Simulation summary

With DFT-LDA, we obtain for O6 Pb1 Ta2 (No. 162) a mean electron effective mass of 0.85 m_e. Calculations on Mg1 N4 Si2 Zn1 (No. 7) (under 10 GPa) with DFT (PBEsol) yield a mean electron effective mass of 0.37 m_e. Calculations on Ba2 Ge1 O6 Sn1 (No. 225) with r2SCAN meta-GGA yield a mean electron effective mass of 0.16 m_e. With WC, we obtain for cubic CdF$_2$ a mean electron effective mass of 0.37 m_e. Experiment gives it an electron mass of 0.4 m_e. Calculations on ordered Sn$_{0.5}$Si$_{0.5}$O$_2$ (No. 141) with DFT (PBE) yield a mean electron effective mass of 0.26 m_e. Calculations on zincblende GaP (under 8 GPa) with WC yield a mean electron effective mass of 0.31 m_e. In the lab, GaP (zincblende, F-43m) at ambient pressure shows an electron mass of 0.35 m_e. With DFT-LDA, we obtain for CaZn2P2 (P-3m1) a mean electron effective mass of 0.32 m_e. With r2SCAN meta-GGA, we obtain for Li1 N1 O1 Si1 (No. 156) a mean electron effective mass of 0.59 m_e. Calculations on ordered CaTe$_{0.75}$Se$_{0.25}$ (No. 221) with DFT (PBEsol) yield a mean electron effective mass of 0.33 m_e. With r²SCAN+rVV10, we obtain for Ba1 Hf1 S3 (No. 62) a mean electron effective mass of 0.38 m_e. With DFT (PBE), we obtain for Li2 N2 Zr1 (No. 164) (+1.6% (0001) biaxial strain) a mean electron effective mass of 0.81 m_e. With LAK, we obtain for B1 In1 P1 Sb1 (No. 156) a mean electron effective mass of 0.28 m_e.